Within DFT (r2SCAN), tetragonal ScGa2Si (space group P4/mmm) is found to have an average Bader charge of Sc of 1.44 e, an average Bader charge of Ga of -0.30 e and an average Bader charge of Si of -0.83 e.
Within r²SCAN+rVV10, monoclinic Ce2Sm2C2I2Br3 (space group C2/m) is found to have an average Bader charge of Ce of 1.60 e, an average Bader charge of Sm of 1.64 e, an average Bader charge of C of -1.39 e, an average Bader charge of I of -0.73 e and an average Bader charge of Br of -0.75 e.